Simulation summary

Ge5S2Se3 (C2/m) by MACE-MPA-0 (machine-learned potential) => volume of the unit cell 434.3 Å³, number of atoms in the cell 20
ordered Sn0.5Ge0.5O2 (I41/a, tetragonal) by PBE => volume of the unit cell (24 atoms) 259.8 Å³
Sn4IrHf (P4/nbm, tetragonal) by r2SCAN => volume of the unit cell 263.9 Å³, number of formula units Z 2
AlAgMgSe3 (Cm, monoclinic) by PET-OMat-S (machine-learned potential) => volume of the unit cell (Z = 2) 310.8 Å³
Zn3LiRu2Zr6 (I4mm, tetragonal) by PBEsol => volume of the unit cell (Z = 2) 419.8 Å³, volume per atom 17.49 Å³
PdBiCl6 (C2/m, monoclinic) by r2SCAN+rVV10 => volume of the unit cell 467.4 Å³, number of formula units Z 2, volume per atom 29.21 Å³
Al3B2P4Sb (R3m, rhombohedral) by PBEsol => volume of the unit cell (hexagonal axes, Z = 3) 529.6 Å³
Ga8Al4AsPSb10 (Cm) by PBEsol => volume of the unit cell 1323 Å³, number of atoms in the cell 48